Computed values

IrSnZr₂ in No. 11 was studied in r²SCAN, where its net magnetic moment equals 0.00 μB per formula unit. Within r²SCAN, NaBaN in P-62m is found to have a net magnetic moment of 0.00 μB per formula unit. PrAgGe in P63mc was studied in PBE (remark: 4f moments left out), where its net magnetic moment equals 0.00 μB per formula unit. CoFeGeMn in No. 216 was studied in PBE, where its net magnetic moment equals 4.02 μB per formula unit.